Computed values

[r2SCAN+rVV10] Cs6OCl4 in R-3c: √⟨u²⟩ per Cartesian component for Cs at 298 K = 0.167 Å, √⟨u²⟩ per Cartesian component for O at 298 K = 0.150 Å, √⟨u²⟩ per Cartesian component for Cl at 298 K = 0.186 Å
[r2SCAN] SrCaAg2As2 in P-3m1: √⟨u²⟩ per Cartesian component for Sr at 298 K = 0.104 Å, √⟨u²⟩ per Cartesian component for Ca at 298 K = 0.113 Å, √⟨u²⟩ per Cartesian component for Ag at 298 K = 0.121 Å, √⟨u²⟩ per Cartesian component for As at 298 K = 0.107 Å
[r2SCAN] ZrCuSiP in P4/nmm: √⟨u²⟩ per Cartesian component for Zr at 298 K = 0.057 Å, √⟨u²⟩ per Cartesian component for Cu at 298 K = 0.083 Å, √⟨u²⟩ per Cartesian component for Si at 298 K = 0.067 Å, √⟨u²⟩ per Cartesian component for P at 298 K = 0.067 Å
[r2SCAN+rVV10] Ca2Ga2Se2S3 in P-3m1: √⟨u²⟩ per Cartesian component for Ca at 298 K = 0.099 Å, √⟨u²⟩ per Cartesian component for Ga at 298 K = 0.103 Å, √⟨u²⟩ per Cartesian component for Se at 298 K = 0.100 Å, √⟨u²⟩ per Cartesian component for S at 298 K = 0.103 Å
[r2SCAN] Sm2O2S in P-3m1: √⟨u²⟩ per Cartesian component for Sm at 298 K = 0.064 Å, √⟨u²⟩ per Cartesian component for O at 298 K = 0.076 Å, √⟨u²⟩ per Cartesian component for S at 298 K = 0.076 Å
[r2SCAN] TaMn2 in P63/mmc: √⟨u²⟩ per Cartesian component for Ta at 298 K = 0.059 Å, √⟨u²⟩ per Cartesian component for Mn at 298 K = 0.063 Å
[r2SCAN] Cs₂Li₂GeO₄ in P1̄: √⟨u²⟩ per Cartesian component for Cs at 298 K = 0.141 Å, √⟨u²⟩ per Cartesian component for Li at 298 K = 0.120 Å, √⟨u²⟩ per Cartesian component for Ge at 298 K = 0.093 Å, √⟨u²⟩ per Cartesian component for O at 298 K = 0.120 Å
[r2SCAN] Nb3Si2 in P4/mbm: √⟨u²⟩ per Cartesian component for Nb at 298 K = 0.059 Å, √⟨u²⟩ per Cartesian component for Si at 298 K = 0.060 Å
[r2SCAN+rVV10] CrVS₄ in P6̄m2: √⟨u²⟩ per Cartesian component for Cr at 298 K = 0.077 Å, √⟨u²⟩ per Cartesian component for V at 298 K = 0.078 Å, √⟨u²⟩ per Cartesian component for S at 298 K = 0.085 Å
[r2SCAN] Nb₄Co₂C in Fd3̄m: √⟨u²⟩ per Cartesian component for Nb at 298 K = 0.060 Å, √⟨u²⟩ per Cartesian component for Co at 298 K = 0.076 Å, √⟨u²⟩ per Cartesian component for C at 298 K = 0.063 Å
[r2SCAN] Hf₅Al₂C₃ in R3̄m: √⟨u²⟩ per Cartesian component for Hf at 298 K = 0.052 Å, √⟨u²⟩ per Cartesian component for Al at 298 K = 0.103 Å, √⟨u²⟩ per Cartesian component for C at 298 K = 0.061 Å
[r2SCAN] ZnGa₂SiAs₄ in I4̄2m: √⟨u²⟩ per Cartesian component for Zn at 298 K = 0.101 Å, √⟨u²⟩ per Cartesian component for Ga at 298 K = 0.091 Å, √⟨u²⟩ per Cartesian component for Si at 298 K = 0.082 Å, √⟨u²⟩ per Cartesian component for As at 298 K = 0.083 Å
[r2SCAN+U] Mn₂CrSbO₆ in P2₁/c: √⟨u²⟩ per Cartesian component for Mn at 298 K = 0.081 Å, √⟨u²⟩ per Cartesian component for Cr at 298 K = 0.055 Å, √⟨u²⟩ per Cartesian component for Sb at 298 K = 0.052 Å, √⟨u²⟩ per Cartesian component for O at 298 K = 0.081 Å
[r2SCAN] Ba₃Al₂F₁₂ in Pnnm: √⟨u²⟩ per Cartesian component for Ba at 298 K = 0.094 Å, √⟨u²⟩ per Cartesian component for Al at 298 K = 0.080 Å, √⟨u²⟩ per Cartesian component for F at 298 K = 0.117 Å
[r2SCAN+rVV10] Sr₂CaAs₂ in Ibam: √⟨u²⟩ per Cartesian component for Sr at 298 K = 0.123 Å, √⟨u²⟩ per Cartesian component for Ca at 298 K = 0.115 Å, √⟨u²⟩ per Cartesian component for As at 298 K = 0.110 Å
[r2SCAN] praseodymium stannate pyrochlore: √⟨u²⟩ per Cartesian component for Pr at 298 K = 0.072 Å, √⟨u²⟩ per Cartesian component for Sn at 298 K = 0.053 Å, √⟨u²⟩ per Cartesian component for O at 298 K = 0.074 Å
[r2SCAN] Hf₅CuSb₃ in P6₃/mcm: √⟨u²⟩ per Cartesian component for Hf at 298 K = 0.070 Å, √⟨u²⟩ per Cartesian component for Cu at 298 K = 0.085 Å, √⟨u²⟩ per Cartesian component for Sb at 298 K = 0.070 Å
[r2SCAN] Au₃O₄ in P2₁/c: √⟨u²⟩ per Cartesian component for Au at 298 K = 0.080 Å, √⟨u²⟩ per Cartesian component for O at 298 K = 0.096 Å
[r2SCAN] titanium (Ti) in P6/mmm: √⟨u²⟩ per Cartesian component for Ti at 298 K = 0.077 Å
[r2SCAN] AuAl₅S₈ in F4̄3m: √⟨u²⟩ per Cartesian component for Au at 298 K = 0.129 Å, √⟨u²⟩ per Cartesian component for Al at 298 K = 0.091 Å, √⟨u²⟩ per Cartesian component for S at 298 K = 0.084 Å
[r2SCAN] divanadium phosphide (V₂P) in Pnma: √⟨u²⟩ per Cartesian component for V at 298 K = 0.064 Å, √⟨u²⟩ per Cartesian component for P at 298 K = 0.062 Å
[r2SCAN+rVV10] BaLaCuSe₂S in Cmcm: √⟨u²⟩ per Cartesian component for Ba at 298 K = 0.108 Å, √⟨u²⟩ per Cartesian component for La at 298 K = 0.088 Å, √⟨u²⟩ per Cartesian component for Cu at 298 K = 0.140 Å, √⟨u²⟩ per Cartesian component for Se at 298 K = 0.097 Å, √⟨u²⟩ per Cartesian component for S at 298 K = 0.092 Å
[r2SCAN] alpha-Mg₄B₂S₆O₂₅: √⟨u²⟩ per Cartesian component for Mg at 298 K = 0.082 Å, √⟨u²⟩ per Cartesian component for B at 298 K = 0.075 Å, √⟨u²⟩ per Cartesian component for S at 298 K = 0.072 Å, √⟨u²⟩ per Cartesian component for O at 298 K = 0.101 Å
[r2SCAN] orthorhombic gadolinium aluminate: √⟨u²⟩ per Cartesian component for Gd at 298 K = 0.062 Å, √⟨u²⟩ per Cartesian component for Al at 298 K = 0.056 Å, √⟨u²⟩ per Cartesian component for O at 298 K = 0.068 Å